Q: What does DFT (r2SCAN) give for monoclinic CrAg2O5 (C2/c, No. 15)?
A: The cell volume is 898.6 Å³ and the number of atoms in the cell is 64.

Q: What does r2SCAN+U give for orthorhombic NiLiSbO4 (Imma, No. 74)?
A: The unit-cell volume (Z = 4) is 313.3 Å³ and the volume per atom is 11.19 Å³.

Task: estimate the hybrid DFT (HSE06) result for tetragonal In2Sc2La2O (I4/mmm, No. 139).
Answer: unit cell volume 348.6 Å³, number of atoms in the cell 14 and volume per atom 24.90 Å³

Task: estimate the hybrid DFT (HSE06) result for Ba7Nb4MoO20 (P3m1).
Answer: cell volume V (Z = 1) 495.7 Å³

Task: estimate the hybrid DFT (HSE06) result for FrNa2Cu3P2 (R-3m).
Answer: unit-cell volume (hexagonal axes) 580.9 Å³ and number of atoms in the cell 24

Q: What does MACE-MPA-0 (machine-learned potential) give for Cu2ZnHfSe4 (I-4)?
A: The cell volume is 378.9 Å³ and the number of atoms in the cell is 16.

Q: What does vdW-DF-cx give for NbWAl (Imma)?
A: The unit cell volume (12 atoms) is 197.5 Å³.

Q: What does non-SCC DFTB (tight binding) give for α-cristobalite SiO2?
A: The unit cell volume (Z = 4) is 162.2 Å³.

Task: estimate the PBE+D3(BJ) result for orthorhombic ReMoS4 (Pmmn, No. 59).
Answer: volume of the conventional unit cell (Z = 2) 204.5 Å³

Task: estimate the DFT (r2SCAN) result for hexagonal HfPo (P6_3/mmc, No. 194).
Answer: unit-cell volume 101.5 Å³ and number of atoms in the cell 4

Task: estimate the PET-MAD-S 1.6 (machine-learned potential) result for orthorhombic ordered Mg0.25Hg0.75S (Amm2, No. 38).
Answer: unit cell volume (16 atoms) 404.1 Å³ and volume per atom 25.26 Å³

Q: What does PET-MAD-S 1.6 (machine-learned potential) give for trigonal ZrTl2F6 (P-3m1, No. 164)?
A: The unit cell volume (9 atoms) is 156.3 Å³ and the volume per atom is 17.37 Å³.